Simulation summary

Cs2Cd2SSe2 (space group C2/m, monoclinic) by r2SCAN meta-GGA → conventional cell volume (14 atoms) 475.3 Å³
BaInGa (space group P6_3/mmc, hexagonal) by r2SCAN meta-GGA → conventional cell volume 195.9 Å³, number of formula units Z 2, volume per atom 32.65 Å³
mullite-type PbAlO(BO3) by SCAN → conventional cell volume (28 atoms) 320.9 Å³
Y6C2S (space group C2/m) by r2SCAN meta-GGA → conventional cell volume 434.5 Å³, number of formula units Z 2
cubic TiAl3 by vdW-DF3-opt1 → conventional cell volume (Z = 1) 61.64 Å³, volume per atom 15.41 Å³
ZnMnSe2 (space group R3m, rhombohedral) by r2SCAN meta-GGA → conventional cell volume (hexagonal axes) 286.3 Å³, number of formula units Z 3
PoGa2Se4 (space group I4/m) by r2SCAN meta-GGA → conventional cell volume 386.1 Å³, number of atoms in the cell 14, volume per atom 27.58 Å³
PbBiCuSnSe4 (space group R3m) by r2SCANh → conventional cell volume (hexagonal axes) 632.9 Å³, number of atoms in the cell 24
CuAl3 (space group Pm-3m) by GGA-PBE → conventional cell volume 60.74 Å³, number of formula units Z 1, volume per atom 15.19 Å³
half-Heusler TiNiSn by HSEsol → conventional cell volume (12 atoms) 198.4 Å³
Mn4Pd4Ni (space group I4/mmm, tetragonal) by GGA-PBEsol → conventional cell volume (Z = 2) 246.8 Å³, volume per atom 13.71 Å³
SnSi3 (space group P2/m, monoclinic) by r2SCAN meta-GGA → conventional cell volume 187.2 Å³, number of atoms in the cell 8
Pt3Au (space group Pmmm) by r2SCAN+SOC → conventional cell volume (Z = 1) 63.15 Å³
Ba3Rh2In2 (space group C2/m) by r2SCAN+rVV10 → conventional cell volume (Z = 2) 471.8 Å³
Ti2MnCo (space group Fm-3m, cubic) by r2SCAN meta-GGA → conventional cell volume 206.2 Å³, number of atoms in the cell 16
AuAl8 (space group I4/mmm, tetragonal) by EAM (force field) → conventional cell volume (Z = 2) 301.3 Å³, volume per atom 16.74 Å³